r2SCAN predicts that Ba2IrPtSn4 (Amm2) has an energy above the hull (EAH) of 7 meV per atom, a cohesive energy (E_coh) of 4.46 eV per atom, a total density of states (TDOS) at EF of 0.41 per eV per atom, a bare Sommerfeld coefficient of 7.60 mJ/(mol K²), a ρ of 8.69 g/cc and a ΔEf with SOC of -0.705 eV per atom. r2SCAN gives LaAg4In2 (I4/mmm) an energy above the hull (EAH) of 35 meV per atom, a cohesive energy (E_coh) of 3.15 eV per atom, a total density of states (TDOS) at EF of 0.36 per eV per atom, a bare Sommerfeld coefficient of 6.02 mJ/(mol K²) and a ρ of 8.88 g/cc. r2SCAN predicts that Cr3Pd13 (Amm2) has an energy above the hull (EAH) of 11 meV per atom, a cohesive energy (E_coh) of 4.10 eV per atom, a total density of states (TDOS) at EF of 1.27 per eV per atom, a bare Sommerfeld coefficient of 47.8 mJ/(mol K²) and a ρ of 10.82 g/cc. Measurements on BaO (Fm-3m) find a heat capacity of 47.78 J/(mol K). r²SCAN, harmonic, at constant volume gives rock salt barium oxide (BaO) (Fm-3m) a Cv (r2SCAN, harmonic, T = 298 K) of 47.0 J/(mol K). r2SCAN gives Pd8CuTe2 (Immm) an energy above the hull (EAH) of 28 meV per atom, a cohesive energy (E_coh) of 3.95 eV per atom, a total density of states (TDOS) at EF of 0.38 per eV per atom, a bare Sommerfeld coefficient of 9.9 mJ/(mol K²), a ρ of 10.72 g/cc and a ΔEf with SOC of -0.193 eV per atom. r2SCAN gives ZrNbIr6 (P4/mmm) an energy above the hull (EAH) of 0.0 meV per atom, a cohesive energy (E_coh) of 7.61 eV per atom, a total density of states (TDOS) at EF of 0.45 per eV per atom, a bare Sommerfeld coefficient of 8.40 mJ/(mol K²), a ρ of 18.34 g/cc and a ΔEf with SOC of -0.743 eV per atom. r2SCAN gives Ba2PdSi (Amm2) an energy above the hull (EAH) of 48 meV per atom, a cohesive energy (E_coh) of 3.79 eV per atom, a total density of states (TDOS) at EF of 0.46 per eV per atom, a bare Sommerfeld coefficient of 4.28 mJ/(mol K²) and a ρ of 5.33 g/cc. first-order quasi-harmonic phonons in HSE06 (with r²SCAN's k-mesh correction) predicts that Ca3Sn2O7 (Cmc2_1) has an average linear thermal expansion coefficient at 300 K (HSE06) of 8.2 ×10⁻⁶ K⁻¹, a linear expansion coefficient α averaged over 300–1000 K with the HSE06 hybrid functional of 9.6 ×10⁻⁶ K⁻¹, an average Grüneisen parameter at 300 K (HSE06) of 1.39, an isochoric temperature derivative of pressure at 300 K from the HSE06 hybrid functional of 3.50 MPa/K, a KR (300 K, HSE06) of 140.2 GPa and a heat capacity at constant pressure at 300 K by HSE06 of 241 J/(mol K). r2SCAN gives TaZn2Ga4 (I4/mmm) an energy above the hull (EAH) of 26 meV per atom, a cohesive energy (E_coh) of 3.29 eV per atom, a total density of states (TDOS) at EF of 0.34 per eV per atom, a bare Sommerfeld coefficient of 5.60 mJ/(mol K²), a ρ of 8.38 g/cc and a ΔEf with SOC of -0.111 eV per atom. r2SCAN gives Ca2Ir4GaSi3 (P-4m2) an energy above the hull (EAH) of 35 meV per atom, a cohesive energy (E_coh) of 5.88 eV per atom, a total density of states (TDOS) at EF of 0.37 per eV per atom, a bare Sommerfeld coefficient of 8.8 mJ/(mol K²), a ρ of 9.81 g/cc and a ΔEf with SOC of -0.906 eV per atom. r²SCAN+rVV10 gives Hg3SeS2 (Cmc2_1) an energy above the hull (EAH) of 40 meV per atom, a cohesive energy (E_coh) of 2.05 eV per atom, a total density of states (TDOS) at EF of 0.004 per eV per atom, a bare Sommerfeld coefficient of 0.054 mJ/(mol K²), a ρ of 7.72 g/cc and a ΔEf with SOC of -0.218 eV per atom. r2SCAN predicts that ZrNb(PO4)3 (R3c) has a molar heat capacity at constant volume at 50 K of 44 J/(mol K), a molar heat capacity at constant volume at 100 K of 112 J/(mol K), a molar heat capacity at constant volume at 200 K of 211 J/(mol K), a molar heat capacity at constant volume at 298 K of 274 J/(mol K), a molar heat capacity at constant volume at 600 K of 364 J/(mol K) and a molar heat capacity at constant volume at 1000 K of 400 J/(mol K). r²SCAN+rVV10 gives LaY2Te3 (Immm) an energy above the hull (EAH) of 31 meV per atom, a cohesive energy (E_coh) of 5.04 eV per atom, a total density of states (TDOS) at EF of 0.60 per eV per atom, a bare Sommerfeld coefficient of 8.58 mJ/(mol K²), a ρ of 6.34 g/cc and a ΔEf with SOC of -1.627 eV per atom. r²SCAN+rVV10 predicts that PaCl4 (I41/amd) has a molar heat capacity at constant volume at 50 K of 45.5 J/(mol K), a molar heat capacity at constant volume at 100 K of 82.5 J/(mol K), a molar heat capacity at constant volume at 200 K of 110.0 J/(mol K), a molar heat capacity at constant volume at 298 K of 117.5 J/(mol K), a molar heat capacity at constant volume at 600 K of 123.0 J/(mol K) and a molar heat capacity at constant volume at 1000 K of 124.0 J/(mol K). r2SCAN predicts that Fe5Ni6Rh (Cmmm) has an energy above the hull (EAH) of 31 meV per atom, a cohesive energy (E_coh) of 4.83 eV per atom, a total density of states (TDOS) at EF of 0.57 per eV per atom, a bare Sommerfeld coefficient of 16.2 mJ/(mol K²) and a ρ of 8.89 g/cc. r2SCAN predicts that ZrTiPdAu (P4mm) has an energy above the hull (EAH) of 81 meV per atom, a cohesive energy (E_coh) of 5.03 eV per atom, a total density of states (TDOS) at EF of 0.51 per eV per atom, a bare Sommerfeld coefficient of 4.76 mJ/(mol K²), a ρ of 10.35 g/cc and a ΔEf with SOC of -0.572 eV per atom. r²SCAN+rVV10 gives amorphous germanium-selenium (33.3 at.% Ge and 66.7 at.% Se) (remark: a learned potential made the glass) a S_vib at T = 300 K of 4.76 k_B per atom and a zero-point energy per atom of 28.9 meV per atom. r2SCAN gives PdSO4 (palladium sulfate) (C2/c) a molar heat capacity at constant volume at 50 K of 18.6 J/(mol K), a molar heat capacity at constant volume at 100 K of 42.0 J/(mol K), a molar heat capacity at constant volume at 200 K of 75.0 J/(mol K), a molar heat capacity at constant volume at 298 K of 96.6 J/(mol K), a molar heat capacity at constant volume at 600 K of 128.4 J/(mol K) and a molar heat capacity at constant volume at 1000 K of 141.0 J/(mol K). PBEsol+DMFT gives YNi6P4 (P-6m2) a γ of 10.99 mJ/(mol K²). r²SCAN+rVV10 predicts that CrTa3Se8 (P-6m2) has an energy above the hull (EAH) of 62 meV per atom, a cohesive energy (E_coh) of 5.03 eV per atom, a total density of states (TDOS) at EF of 0.42 per eV per atom, a bare Sommerfeld coefficient of 11.9 mJ/(mol K²) and a ρ of 7.81 g/cc. r²SCAN+rVV10 gives Y3AsTe2 (C2/m) an energy above the hull (EAH) of 12 meV per atom, a cohesive energy (E_coh) of 5.22 eV per atom, a total density of states (TDOS) at EF of 0.40 per eV per atom, a bare Sommerfeld coefficient of 5.70 mJ/(mol K²), a ρ of 6.01 g/cc and a ΔEf with SOC of -1.699 eV per atom. PET-OMAD-S (machine-learned potential) gives WAl (P4/nmm) a lowest zone-centre optic mode frequency (negative when imaginary) of 141.3 cm-1, an average linear thermal expansion coefficient at 300 K of 7.320 ×10⁻⁶ K⁻¹, an average Grüneisen parameter at 300 K of 1.627, a heat capacity at 300 K under constant pressure of 45.76 J/(mol K) and an absolute entropy at 298.15 K of 55.66 J/(mol K). Experiment gives MgGeO3 (phase not stated) a standard entropy of 70.5 J/(mol K) (298 K). r²SCAN+rVV10 gives MgGeO3 (magnesium metagermanate) (P2_1/m) a vibrational entropy at 50 K of 4.0 J/(mol K), a vibrational entropy at 100 K of 17.5 J/(mol K), a vibrational entropy at 200 K of 51.0 J/(mol K), a vibrational entropy at 298 K of 82.0 J/(mol K), a vibrational entropy at 600 K of 153.0 J/(mol K) and a vibrational entropy at 1000 K of 212.5 J/(mol K). r²SCAN+DMFT at 600 K with a fixed double counting predicts that Ni2Ti3N3 (I4/mmm) (double counting: fixed, bands: r2scan, kelvin: 600) has a magnetic-ion contribution to the states at the poorer edge of the DMFT gap (0 if there is no gap or a wide band sets it) of 0.00 % and an electronic heat capacity coefficient by DMFT of 20.0 mJ/(mol K²).